| crystal | space group | case | functional | remark | result |
|---|---|---|---|---|---|
| Zn3AsI3 | Pm | - | PBEsol | - | lowest q = 0 optical phonon frequency ν_opt (minus sign if imaginary) 33.60 cm-1; average high-frequency dielectric constant 6.396; directionally averaged long-wavelength refractive index 2.529 |
| BiSrRaSbO6 | F-43m | - | r2SCAN | - | atomic volume 15.7 Å3/atom |
| V2Te3 | R-3c | - | r2SCAN | - | magnetic moment on the vanadium atom 2.17 μ_B; magnetic moment on the tellurium atom -0.20 μ_B |
| Fe2MgO5 | Cmcm | 600 K | r²SCAN+U | - | force from third-order IFCs as % of that from second-order IFCs at classical thermal displacements 22; percentage contribution of four-phonon processes to the scattering of heat-carrying phonons 11; Wigner coherence term as a percentage of total κ_L 21 |
| angelellite (Fe4O3(AsO4)2) | P-1 | - | r²SCAN+U and HSE06 | - | highest polar LO phonon frequency 939 cm-1 |
| amorphous silicon calcium oxide (Ca/(Si+Ca) = 0.38) | - | - | r²SCAN with HSE06's shift | a learned potential made the glass | theoretical Tauc gap 6.49 eV; real part of the refractive index at 633 nm 1.597 |
| Sc4Ru2ZnGa | R-3m | - | r2SCAN | - | absorptive part of the interband relative permittivity at 0.5 eV 36; absorptive part of the interband relative permittivity at 0.75 eV 55; absorptive part of the interband relative permittivity at 1 eV 27; absorptive part of the interband relative permittivity at 1.25 eV 18; absorptive part of the interband relative permittivity at 1.5 eV 13; absorptive part of the interband relative permittivity at 2 eV 13 |
| ordered Mg0.5Zn0.5Te | P-4m2 | point defect Zn_Te | DD-RSH-CAM | - | double donor level (+2/+1) above E_v 1.42 eV; double donor level (+2/+1) below E_c 1.70 eV; donor level (+1/0) above E_v 1.71 eV; donor level (+1/0) below E_c 1.41 eV; acceptor level (0/-1) above E_v 2.21 eV; acceptor level (0/-1) below E_c 0.92 eV |
| Co3MgBiO8 | R-3m | 600 K | r²SCAN+U | - | 50% quantile of the κ_L-weighted phonon frequency distribution for a 100 nm grain size 128 cm-1; 90% quantile of the κ_L-weighted phonon frequency distribution for a 100 nm grain size 288 cm-1 |
| Na3PrHo2Se6 | C2/m | - | r²SCAN+rVV10 | 4f levels left out | E_above_hull 6 meV atom⁻¹; density 5.47 g cm⁻³ |
| BiLaNa2O4 | P2/m | - | r2SCAN | - | ⟨V_Bader⟩(Na) 8.9 Å3; ⟨V_Bader⟩(La) 18.6 Å3; ⟨V_Bader⟩(Bi) 18.8 Å3; ⟨V_Bader⟩(O) 17.3 Å3 |
| Sc3SiN | P4/mbm | - | r2SCAN | - | shear modulus 77.4 GPa; modulus of elasticity in tension 192 GPa; Poisson ratio (ν) 0.24; density 3.60 g cm⁻³; bulk modulus B 123 GPa; universal anisotropy factor A_U 0.02 |
| P6/mmm YSi2(10-10) on Pmc21 InGaN2(100) [wurtzite (11-20)] | - | - | r²SCAN+rVV10 | - | closest atomic contact across the interface 1.76 Å; interface dipole (ID) 0.861 eV |
| SiSe2 | I-42d | - | r²SCAN and r²SCAN+rVV10 | - | static dielectric constant 8.1 |
| B1 YP | - | negative charge carriers (e⁻) | r²SCAN + spin-orbit coupling | The undoped crystal's own electrons and holes change the coefficient by 10 μV/K or more up to 10²⁰ per cm³ at 300 K, up to 10²⁰ at 600 K and up to 10²⁰ at 900 K, and the second set's often at heavier doping and lower temperature too. Those values hang on the overlap, and on giving electrons and holes the same relaxation time. r2SCAN can close a real gap. HSE06 gives these bands no gap | S at carrier concentration 1e+18 cm⁻³ and T = 300 K -6 uV/K; S at carrier concentration 1e+19 cm⁻³ and T = 300 K -6 uV/K; S at carrier concentration 1e+20 cm⁻³ and T = 300 K -8 uV/K; S at carrier concentration 1e+21 cm⁻³ and T = 300 K -18 uV/K |
| Ti6AgAu | Pm-3 | 1 + 1 superlattice | HSE06 | - | theoretical electronic band gap 0.00 eV |
| Ga2Sr3N4 | Pnna | hole transport | HSE06 + spin-orbit coupling | - | S at carrier concentration 1e+18 cm⁻³ and T = 900 K 837 uV/K; S at carrier concentration 1e+19 cm⁻³ and T = 900 K 639 uV/K; S at carrier concentration 1e+20 cm⁻³ and T = 900 K 440 uV/K; S at carrier concentration 1e+21 cm⁻³ and T = 900 K 242 uV/K |
| Sn4Pd3Ba2Ge | P-4m2 | - | r2SCAN | - | principal EFG component V_zz at the Ba site -4.44 ×10²¹ V/m²; Ba-site field-gradient asymmetry parameter 0.50; abs(C_Q) for Ba 25.3 MHz; highest Ba NQR frequency 13.2 MHz; principal EFG component V_zz at the Ge site -11.6 ×10²¹ V/m²; Ge-site field-gradient asymmetry parameter 0.00 |
| Ti4Fe6O15 | P-1 | - | HSE06 | - | maximum absolute site-projected moment within Fe spheres 3.96 μ_B; maximum absolute site-projected moment within O spheres 0.12 μ_B |
| Zr2Co | Cmcm | - | r2SCAN | - | DOS at the Fermi level 0.83 per eV per atom |
| Pu2ZnBa3O9 | P-3m1 | - | r²SCAN shifted to the HSE06 gap | - | direct absorption onset at α = 1 μm⁻¹ 2.96 eV; theoretical excess of the optical onset over the energy gap 0.03 eV; direct absorption onset at α = 10 μm⁻¹ 3.91 eV; absorption coefficient at 589 nm from direct transitions 0.00 per μm; ideal solar cell efficiency for a 0.5 μm thick absorber with direct absorption only 4.1 % |
| beta-RuP4(11-2) slab | P-1 | terminated by P over P, 2 P, P, P and 3 Ru, from the bulk band edges | HSE06 | - | surface ionization potential (IP) 6.11 eV |
| SrSiO3 | P-1 | Cl on O's site, site 2i at 0.13 0.6 0.06, in the growth that favours it most | r²SCAN with HSE06 band edges | - | defect formation energy ΔH_D,q (q = +1, E_F = E_V) -1.88 eV; defect formation energy ΔH_D,q (q = 0, E_F = E_V) 3.49 eV; defect formation energy ΔH_D,q (q = -1, E_F = E_V) 7.95 eV |
| Ca0.25Ce0.75Rh2 | Fd-3m | random solid solution | r2SCAN | - | mixing energy -12.0 meV atom⁻¹; alloy interaction parameter -0.192 eV per shared site; total spin moment per atom 0.16 μB per atom; density 9.94 g cm⁻³; (V − V_Vegard)/V_Vegard -0.1 % |
| GaI2(100) slab | C2 | 16.5 Å thick layer | rMS-RPBEl | doubtful: it includes the strain energy of another functional's geometry | surface energy σ -0.04 J/m² |
| Yb2Cs2SbP | P4mm | - | r²SCAN+rVV10 | - | absorptive part of the interband relative permittivity at 3 eV 6.8; absorptive part of the interband relative permittivity at 5 eV 5.5 |
| Co5CuLi8KSi5O20(010) slab | Pc | on: cation | r²SCAN+U | - | adsorption energy E_ads of CO on a surface metal or metalloid cation -1.52 eV; adsorption energy E_ads of H2O on a surface metal or metalloid cation -0.71 eV; ΔΔE_ads(CO − H2O) at a metal/metalloid ion site -0.81 eV |
| Ga2Cu2Te3Se(11-1) slab | C2 | terminated by CuGaTeSe over GaTe, from the bulk band edges | HSE06 | - | surface electron affinity 3.95 eV |
| Al3TlP4 | P3m1 | - | LDA | - | formation energy -0.39 eV/atom |
| KSbF6 | R-3 | - | HSE06+BSE | - | electron–hole binding energy of the lowest direct excitonic state 3.303 eV; lowest optically allowed excitonic transition energy 5.038 eV; refractive index at 589 nm including excitonic effects 1.495 |
| Au4BaGe2 | C2/m | - | r2SCAN | - | unscreened free-carrier plasma energy ħω_p 3.85 eV; lowest bare plasma energy over all polarisations 2.96 eV; lowest plasmon excitation energy 11.16 eV; fraction of incident sunlight absorbed by an opaque specimen 44 %; visible transmittance T_vis at a film thickness of 10 nm 24 %; width of the photon-energy range with hyperbolic dispersion 0.00 eV |
| Nd2O2Te | I4/mmm | - | r2SCAN | - | static dielectric constant 20.1 |